Calculated properties

Crystal; Theory; Remark; Result
Ag(100)/monolayer MoTe2 contact; r2SCAN+rVV10; -; "work per unit area to rigidly separate the interface 0.768 J/m²; interface distance d 2.801 Å; work function Φ of the contact 4.356 eV"
Au(111)/monolayer BiOI contact; r2SCAN+rVV10; -; "work per unit area to rigidly separate the interface 0.434 J/m²; interface distance d 3.159 Å; work function Φ of the contact 5.272 eV; vacuum level with the sheet relative to that without it -0.750 eV"
1T-TaSe2/monolayer BiOI contact; r2SCAN+rVV10; -; "work per unit area to rigidly separate the interface 0.234 J/m²; interface distance d 3.555 Å; work function Φ of the contact 4.842 eV"
Pt(111)/monolayer ZrNCl contact; r2SCAN+rVV10; -; "work per unit area to rigidly separate the interface 0.422 J/m²; interface distance d 3.16 Å; work function Φ of the contact 5.84 eV; vacuum level with the sheet relative to that without it -0.661 eV"
Ta(110)/monolayer GaTe contact; r2SCAN+rVV10; the sheet didn't stay whole; "work per unit area to rigidly separate the interface 2.043 J/m²; interface distance d 2.463 Å; work function Φ of the contact 4.949 eV; vacuum level with the sheet relative to that without it -0.532 eV"
NiSi2(111)/monolayer α-In2Se3 (octahedral In down) contact; r2SCAN+rVV10; the sheet didn't stay whole; "work per unit area to rigidly separate the interface 0.669 J/m²; interface distance d 2.51 Å; work function Φ of the contact 4.76 eV; vacuum level with the sheet relative to that without it -0.714 eV"
ZrSiSe/monolayer GaTe contact; r2SCAN+rVV10; -; "work per unit area to rigidly separate the interface 0.280 J/m²; interface distance d 3.40 Å; work function Φ of the contact 4.91 eV; vacuum level with the sheet relative to that without it -0.0640 eV"
NbS2/monolayer MoTe2 contact; r2SCAN+rVV10; -; "work per unit area to rigidly separate the interface 0.367 J/m²; interface distance d 3.418 Å; work function Φ of the contact 6.297 eV; vacuum level with the sheet relative to that without it -1.185 eV"